YSi2(001) [I4_1/amd]/ZrO2(001) [P4_2/nmc] junction
functional: r2SCAN+rVV10
remark: this method failed a lab check: work of separation
work of separation: 0.85 J/m²

Ag1 Ba1 Sc1 Te3 in Cmcm
functional: DFT-r2SCAN
theoretical energy gap: 0.70 eV

SrSnTeO6 in P312, Sn vacancy
functional: r2SCAN with HSE06 band edges
no. of unpaired electrons for defect charge -4: 0.00

ordered CuIn0.5Al0.5Se0.5S1.5 in P1
functional: an optimally tuned hybrid (PBE-based, with a spin-orbit correction)
theoretical optimally tuned hybrid-functional separation between the lowest direct gap and the fundamental gap: 0.00 eV

Ag2 S4 Si1 Sr1 in I222
functional: DFT-r2SCAN
refractive index for light polarized along the a axis: 2.485
refractive index for light polarized along the b axis: 2.423
n_c: 2.272

MnB4 in Pnnm
functional: DFT-PBEsol
a-axis resistivity at 300 K: 29 micro-ohm cm
electrical resistivity along the b axis at 300 K: 22 micro-ohm cm
c-axis resistivity at 300 K: 360 micro-ohm cm

C7H6AuCl3N2 in Cc
functional: r2SCAN+rVV10
H 1s PDOS per atom integrated over occupied states: 0.6
occupied H 1s band centre relative to the VBM: -5.78 eV
Cl 3p PDOS per atom integrated over occupied states: 5.4
occupied Cl 3p band centre relative to the VBM: -1.63 eV

HfTiGe2O8 in P2, neutral O vacancy (site 3 of 4), 24-atom cell, from the pure elements
functional: DFT-HSE06
remark: doubtful: it includes the strain energy of another functional's geometry
formation energy E_f: 4.01 eV

Mg4 Mn1 Se1 Te4(110) in I-4, terminated by a half-occupied layer of Mg, with Te beneath, from the bulk band edges
functional: r2SCAN+rVV10
surface ionisation energy: 6.00 eV

Pb3 Se4 Sn2 Te1 in R3m, +2.25% shear strain between [0001] and [1-100]
functional: DFT-r2SCAN
lowest optical-branch frequency at the BZ center (negative for an imaginary mode): 25.75 cm^-1

cubic La2O3 in Ia-3, interstitial Li, in the growth that favours it most
functional: r2SCAN with HSE06 band edges
remark: further charges may be stable
ΔH_f (E_F = E_VBM + E_g/2): -1.18 eV

9R-BaRuO3 in R-3m
functional: RPBE
enthalpy of formation: -1.64 eV/atom